DFT results

rev-vdW-DF2 predicts that sodium bifluoride (NaHF₂) [P6₃/mmc] has a net moment of 0.00 μB/formula unit. DFT-r2SCAN gives Zr2Au2N [R-3m] a magnetic moment of 0.00 μB/formula unit. DFT-r2SCAN predicts that double perovskite strontium aluminum niobate has a total spin moment of 0.00 μB/formula unit. HSEsol predicts that magnesium tantalate (MgTa₂O₆) [Pnma] has a net magnetic moment per formula unit of 0.00 μB. r2SCAN+rVV10 gives stannous chloride (SnCl₂) [P31m] a magnetic moment per formula unit of 0.00 μB. OFR2 predicts that Cu₅CrP [P4/mmm] (remark: not the ground state) has a magnetic moment of 4.23 μB per formula unit. DFT-r2SCAN gives Ga₅Pt₂Ba [Immm] a magnetic moment per formula unit of 0.00 μB. DFT-r2SCAN gives Al₄FeY₂Ge₂ [I4/mmm] a magnetic moment per formula unit of 0.00 μB. DFT-r2SCAN predicts that Sr3Rh4As4 [R3] has a magnetic moment per formula unit of 0.00 μB. DFT-r2SCAN gives Ni₂Co₃Fe₃ [Immm] a net magnetic moment of 15.6 μB per formula unit. DFT-r2SCAN predicts that Sn₂RuSr [Cmcm] has a total magnetic moment per formula unit of 0.00 μB. DFT-PBE gives Os₅Ta₂Ti [P4/mmm] a net moment of 0.00 μB per formula unit. r2SCAN+U+rVV10 predicts that Fe₂Cs₃Cl₉ [P3̄m1] has a net magnetic moment of 0.00 μB/formula unit. DFT-PBE gives Co2RuAl [Fm-3m] a magnetic moment of 4.26 μB per formula unit. DFT-PBE predicts that TaFeLaKO₆ [F4̄3m] (remark: another spin order may be lower) has a net magnetic moment of 1.0 μB/formula unit. DFT-r2SCAN predicts that Be₁₂Cr₂Ta₃C₁₀ [P4/mmm] has a magnetic moment of 0.00 μB/formula unit.